* Ni6Au2Sn4BiSb (P1): PBEsol+DMFT Sommerfeld coefficient γ 18.69 mJ/(mol K²)
* WPd6Zn (P4/mmm): PBEsol+DMFT Sommerfeld coefficient γ 6.416 mJ/(mol K²)
* FeB (Cmcm): PBEsol+DMFT Sommerfeld coefficient γ 29.14 mJ/(mol K²); vs experimental value: FeB (Pnma): Sommerfeld coefficient 10.33 mJ/(mol K²)
* TaNi2 (Fd-3m): PBEsol+DMFT Sommerfeld coefficient γ 11.913 mJ/(mol K²)
* SnRh$_2$Nb (I4/mmm): PBEsol+DMFT Sommerfeld coefficient γ 10.356 mJ/(mol K²)
* GaRh$_2$YSi (100) surface (P4/nmm), 4.1 Å film: PBEsol+DMFT Sommerfeld coefficient γ 4.965 mJ/(mol K²)
* TaMoSiC3 (P3m1): PBEsol+DMFT Sommerfeld coefficient γ 7.548 mJ/(mol K²)
* NaNi2Ga (P63/mmc): PBEsol+DMFT Sommerfeld coefficient γ 7.260 mJ/(mol K²)
* Al$_3$CoRh$_2$Ti$_3$ (P$\bar{6}$2m): PBEsol+DMFT Sommerfeld coefficient γ 22.536 mJ/(mol K²)
* Ga$_4$V$_2$Zr (I4/mmm): PBEsol+DMFT Sommerfeld coefficient γ 5.474 mJ/(mol K²)
* Al$_2$NiLu (Cmcm): PBEsol+DMFT Sommerfeld coefficient γ 3.928 mJ/(mol K²)
* Co$_4$Ir$_3$ (Immm), at 3 GPa: PBEsol+DMFT Sommerfeld coefficient γ 52.031 mJ/(mol K²)